First-principles data

GaCrBr2F [P4/mmm] by HSE06 → computed least direct gap 2.10 eV
CuIrTeO6 [C2/c] by r²SCAN+U → states at Fermi level with spin-orbit coupling 0.37 per eV per atom
cubic Ge(110) on a cubic InP(100) substrate, coincidence cell 2 by r²SCAN+rVV10 with HSE06 band edges → valence offset (film less substrate) 0.990 eV, conduction offset (film less substrate) 0.279 eV; vs measured: the interface of Ge with InP: valence band offset = 0.64 eV (in size, photoemission), conduction band offset = 0.04 eV (in size, (110) face, amorphous Ge overlayer, photoemission)
tungsten tin phosphide W2SnP [P4mm] by PET-OMAD-S (machine-learned potential) → formation energy 0.0 eV per atom
intermetallic Ir3Ga4 [R-3m] by r2SCAN → plasma frequency 5.32 eV, rms Fermi velocity 6.06 ×10⁵ m/s, resistivity times mean free path 11.6 ×10⁻¹⁶ Ω m², lowest plasma frequency 3.84 eV, highest plasma frequency 5.93 eV, resistivity times mean free path along best axis 9.28 ×10⁻¹⁶ Ω m²
sodium magnesium iridium hydride NaMgIrH6 [F-43m] by PBEsol → hole mass (harmonic mean over directions) 0.897 m_e, shear modulus (Hill average) 35.80 GPa, Young's modulus (Hill average) 88.74 GPa, elastic constant C11 104.4 GPa, elastic constant C12 32.85 GPa
Ir(111) on CaWO4(001) (scheelite structure) by r²SCAN+rVV10 → spacing 2.28 Å
Fe2CuAl3 [P4/mmm], +1.5% uniaxial strain along [110], other dimensions held by PET-OMat-S (machine-learned potential) → lowest optical phonon at the zone centre (negative if imaginary) 132.5 cm⁻¹